Calculated properties

formula  space group  theory  remark  result
Cd₅OS₄  #119  HSE06+SOC  -  ni(900 K) 1e+15 per cm³
rock-salt PbTe  #225  r2SCAN+SOC  The undoped crystal's own electrons and holes change the coefficient by 10 μV/K or more up to 10¹⁸ per cm³ at 300 K, up to 10¹⁹ at 600 K and up to 10²⁰ at 900 K, and the second set's often at heavier doping and lower temperature too. Those values hang on the gap, and on giving electrons and holes the same relaxation time. r2SCAN usually makes a gap too narrow. HSE06 gives these bands a gap of 0.19 eV  ni(300 K) 2.1e+17 per cm³; ni(600 K) 3.1e+18 per cm³; ni(900 K) 1.4e+19 per cm³
Li₂MgPb  #225  HSE06+SOC  -  ni(300 K) 2.8e+21 per cm³; ni(600 K) 2.8e+21 per cm³; ni(900 K) 2.9e+21 per cm³
Ba4Au2AsP  P2/m  HSE06+SOC  -  ni(600 K) 2.2e+16 per cm³; ni(900 K) 1e+18 per cm³
Sn2Ta2O7  Fd-3m  r2SCAN+SOC  The undoped crystal's own electrons and holes change the coefficient by 10 μV/K or more up to 10¹⁸ per cm³ at 900 K, and the second set's often at heavier doping and lower temperature too. Those values hang on the gap, and on giving electrons and holes the same relaxation time. r2SCAN usually makes a gap too narrow. HSE06 gives these bands a gap of 2.27 eV; The holes are so heavy that they may hop rather than move in bands, which the calculation assumes  ni(900 K) 9.5e+16 per cm³
β-As₂Te₃  -  HSE06+SOC  -  ni(300 K) 6.1e+15 per cm³; ni(600 K) 9.9e+17 per cm³; ni(900 K) 8.5e+18 per cm³
Sr₂Zn₂As₃  #12  HSE06+SOC  -  ni(600 K) 9.3e+16 per cm³; ni(900 K) 1.5e+18 per cm³
3R-ZrCl2  R3m  HSE06+SOC  -  ni(900 K) 7e+16 per cm³
InMo3Te3  P63/m  r2SCAN+SOC  The undoped crystal's own electrons and holes change the coefficient by 10 μV/K or more up to 10²⁰ per cm³ at 300 K, up to 10²⁰ at 600 K and up to 10²⁰ at 900 K, and the second set's often at heavier doping and lower temperature too. Those values, of which some even have their sign reversed, hang on the overlap, and on giving electrons and holes the same relaxation time. r2SCAN can close a real gap  ni(300 K) 5.5e+19 per cm³; ni(600 K) 9.4e+19 per cm³; ni(900 K) 1.6e+20 per cm³
Cd₃BeO₄  #31  r2SCAN+SOC  The undoped crystal's own electrons and holes change the coefficient by 10 μV/K or more up to 10¹⁹ per cm³ at 900 K, and the second set's often at heavier doping and lower temperature too. Those values, of which some even have their sign reversed, hang on the gap, and on giving electrons and holes the same relaxation time. r2SCAN usually makes a gap too narrow. HSE06 gives these bands a gap of 1.84 eV  ni(600 K) 1.1e+16 per cm³; ni(900 K) 4.3e+17 per cm³
AsSe₂  #12  r2SCAN+SOC  The undoped crystal's own electrons and holes change the coefficient by 10 μV/K or more up to 10¹⁹ per cm³ at 900 K, and the second set's often at heavier doping and lower temperature too. Those values hang on the gap, and on giving electrons and holes the same relaxation time. r2SCAN usually makes a gap too narrow. HSE06 gives these bands a gap of 1.06 eV  ni(600 K) 6.7e+16 per cm³; ni(900 K) 1.5e+18 per cm³
Sn₃O₄  #55  r2SCAN+SOC  The undoped crystal's own electrons and holes change the coefficient by 10 μV/K or more up to 10¹⁸ per cm³ at 900 K, and the second set's often at heavier doping and lower temperature too. Those values hang on the gap, and on giving electrons and holes the same relaxation time. r2SCAN usually makes a gap too narrow. HSE06 gives these bands a gap of 1.77 eV  ni(600 K) 4e+14 per cm³; ni(900 K) 6.1e+16 per cm³
ScAl₃C₃  #194  HSE06+SOC  -  ni(600 K) 3.7e+16 per cm³; ni(900 K) 7.9e+17 per cm³
wurtzite CdO  #186  HSE06+SOC  -  ni(600 K) 8.4e+14 per cm³; ni(900 K) 6.1e+16 per cm³
Nb₂O₃  #148  HSE06+SOC  The electrons are so heavy that they may hop rather than move in bands, which the calculation assumes  ni(300 K) 1.5e+16 per cm³; ni(600 K) 4.3e+18 per cm³; ni(900 K) 3.5e+19 per cm³